Simulation summary

According to r²SCAN+U+rVV10, monoclinic Cl₆IrMn (space group C2, no. 5) has a μ0M of 0.25 T and a Fermi-level spin polarization of 100 %.

At the r2SCAN meta-GGA level, Ti2VFe5B2 (space group P4/mbm) shows a μ0M of 0.057 T and a Fermi-level spin polarization of -49 %.

According to r2SCAN meta-GGA, monoclinic Mn₅P₃Zr (space group P2₁/m, no. 11) has a μ0M of 0.074 T and a Fermi-level spin polarization of -27 %.

At the r2SCAN meta-GGA level, juangodoyite C₂CuNa₂O₆ shows a μ0M of 0.092 T.

According to r²SCAN+U, tetragonal CrO₆ScTa (space group P4₂nm, no. 102) has a μ0M of 0.23 T.

At the r2SCAN meta-GGA level, monoclinic PuH₂CP₂O₆ (space group C2/m, no. 12) shows a μ0M of 0.33 T.

At the r2SCAN meta-GGA level, trigonal AcO₆OsSr (space group P3̄1c, no. 163) shows a μ0M of 0.084 T and a Fermi-level spin polarization of 100 %.

According to r²SCAN+U, Ag2PbFeF8 (space group P2/m) has a μ0M of 0.27 T.

At the r2SCAN meta-GGA level, hexagonal Pd₈Se (space group P6̄2m, no. 189) shows a μ0M of 0.098 T and a Fermi-level spin polarization of -42 %.

According to r2SCAN meta-GGA, La3AlGe3 (space group Imm2) has a μ0M of 0.063 T and a Fermi-level spin polarization of 3 %.

At the r²SCAN+U level, Na3NpCl6 (space group R-3) shows a μ0M of 0.17 T.

At the r2SCAN meta-GGA level, monoclinic O₂₁P₆ScTa₂ (space group P2₁/c, no. 14) shows a μ0M of 0.028 T and a Fermi-level spin polarization of 100 %.

According to r2SCAN meta-GGA, tetragonal CaF₆LiRb₂ (space group P4/mmm, no. 123) has a μ0M of 0.074 T and a Fermi-level spin polarization of -100 %.

At the r2SCAN meta-GGA level, cubic CZn₂Zr₄ (space group Fd3̄m, no. 227) shows a μ0M of 0.067 T and a Fermi-level spin polarization of -5 %.

According to r2SCAN meta-GGA, tetragonal Fe₃NiPd₁₂ (space group P4/mmm, no. 123) has a μ0M of 0.78 T and a Fermi-level spin polarization of -57 %.

At the r²SCAN+rVV10 level, rhombohedral Ag₃AuBa₈ (space group R3̄m, no. 166) shows a μ0M of 0.020 T and a Fermi-level spin polarization of 13 %.

At the r2SCAN meta-GGA level, orthorhombic BaF₈Sr₂ (space group Immm, no. 71) shows a μ0M of 0.14 T and a Fermi-level spin polarization of -100 %.

At the r2SCAN meta-GGA level, rhombohedral O₆RuSr₃ (space group R3̄, no. 148) shows a μ0M of 0.15 T and a Fermi-level spin polarization of 100 %.

At the r2SCAN meta-GGA level, PdPt5Ag2 (space group I4/mmm) shows a μ0M of 0.093 T and a Fermi-level spin polarization of -7 %.

At the r2SCAN meta-GGA level, GdNi2Ir3 (space group P6/mmm) shows a μ0M of 0.85 T and a Fermi-level spin polarization of 1 %.

At the r²SCAN+U level, triclinic O₄V₂Zn (space group P1, no. 1) shows a μ0M of 0.21 T.

At the r²SCAN+U level, monoclinic Cl₆InPuRb₂ (space group P2₁/c, no. 14) shows a μ0M of 0.17 T.

At the r2SCAN meta-GGA level, tetragonal Cs₂Pd₄S₁₇U₆ (space group P4/mnc, no. 128) shows a μ0M of 0.20 T.

According to r²SCAN+U, trigonal Cd₂F₉Tl₃V (space group P3̄m1, no. 164) has a μ0M of 0.14 T.